Calculated properties

r²SCAN run on BaRhAuP in P4/nmm (remark: metallic, and in good metals electrons carry most of the heat) finished: bulk over shear modulus = 2.26, longitudinal sound speed = 3.79 km/s, transverse sound speed = 2.00 km/s, mean sound speed = 2.23 km/s, Debye temperature = 235 K, minimum lattice thermal conductivity = 0.54 W/(m K)
r2SCAN+rVV10 run on La₂OTe₂ in Ibam finished: bulk over shear modulus = 2.50, longitudinal sound speed = 3.88 km/s, transverse sound speed = 1.98 km/s, mean sound speed = 2.22 km/s, Debye temperature = 218 K, minimum lattice thermal conductivity = 0.47 W/(m K)
r²SCAN run on Y₂IrB₆ in Pbam (remark: metallic, and in good metals electrons carry most of the heat) finished: bulk over shear modulus = 1.24, longitudinal sound speed = 7.59 km/s, transverse sound speed = 4.74 km/s, mean sound speed = 5.22 km/s, Debye temperature = 704 K, minimum lattice thermal conductivity = 2.0 W/(m K)
r²SCAN run on Pb₂ZrTiO₆ in P4mm finished: bulk over shear modulus = 2.30, longitudinal sound speed = 4.67 km/s, transverse sound speed = 2.45 km/s, mean sound speed = 2.74 km/s, Debye temperature = 340 K, minimum lattice thermal conductivity = 0.93 W/(m K)
r²SCAN run on TaW7 in R-3m (remark: metallic, and in good metals electrons carry most of the heat) finished: bulk over shear modulus = 2.11, longitudinal sound speed = 5.14 km/s, transverse sound speed = 2.77 km/s, mean sound speed = 3.09 km/s, Debye temperature = 365 K, minimum lattice thermal conductivity = 0.93 W/(m K)
r²SCAN run on LaGa₂Al₂ in P4/nmm (remark: metallic, and in good metals electrons carry most of the heat) finished: bulk over shear modulus = 2.34, longitudinal sound speed = 4.65 km/s, transverse sound speed = 2.43 km/s, mean sound speed = 2.72 km/s, Debye temperature = 295 K, minimum lattice thermal conductivity = 0.70 W/(m K)
r2SCAN+rVV10 run on C₁₄H₁₄Cu₂I₂N₄ in C2/c finished: bulk over shear modulus = 2.56, longitudinal sound speed = 2.97 km/s, transverse sound speed = 1.51 km/s, mean sound speed = 1.69 km/s, Debye temperature = 222 K, minimum lattice thermal conductivity = 0.65 W/(m K)
r²SCAN run on VFePd₆ in P4/mmm (remark: metallic, and in good metals electrons carry most of the heat) finished: bulk over shear modulus = 2.39, longitudinal sound speed = 5.21 km/s, transverse sound speed = 2.70 km/s, mean sound speed = 3.02 km/s, Debye temperature = 369 K, minimum lattice thermal conductivity = 1.0 W/(m K)
r²SCAN run on Y₄Mg₃Mn₂ in P2/m (remark: metallic, and in good metals electrons carry most of the heat) finished: bulk over shear modulus = 1.71, longitudinal sound speed = 4.46 km/s, transverse sound speed = 2.56 km/s, mean sound speed = 2.84 km/s, Debye temperature = 287 K, minimum lattice thermal conductivity = 0.61 W/(m K)
r2SCAN+rVV10 run on Sc12Ir3Br16 in P-1 finished: bulk over shear modulus = 1.58, longitudinal sound speed = 2.63 km/s, transverse sound speed = 1.54 km/s, mean sound speed = 1.71 km/s, Debye temperature = 168 K, minimum lattice thermal conductivity = 0.35 W/(m K)
r²SCAN run on Ba₂Sr₄Ca₅ in C2/m (remark: metallic, and in good metals electrons carry most of the heat) finished: bulk over shear modulus = 1.75, longitudinal sound speed = 3.05 km/s, transverse sound speed = 1.74 km/s, mean sound speed = 1.93 km/s, Debye temperature = 153 K, minimum lattice thermal conductivity = 0.26 W/(m K)
r2SCAN+rVV10 run on KHC₄O₄F₂ in Pbcm finished: bulk over shear modulus = 2.86, longitudinal sound speed = 3.98 km/s, transverse sound speed = 1.94 km/s, mean sound speed = 2.18 km/s, Debye temperature = 287 K, minimum lattice thermal conductivity = 0.85 W/(m K)